Within r2SCAN+U, PbNpOsO6 (space group No. 163) is found to have an energy above hull of 104 meV/atom and a density of 8.79 g/cm³.
Within r2SCAN+rVV10, Cs3LaBi2O6 (space group P-3m1) is found to have an electron density of states mass of 3.9 m_e, an effective density of conduction states at 300 K of 1.9e+20 per cm³, a distance to the next conduction band of 0.00 eV, a hole mass of 2.2 m_e, a hole density of states mass of 5.2 m_e and an effective density of valence states at 300 K of 2.9e+20 per cm³.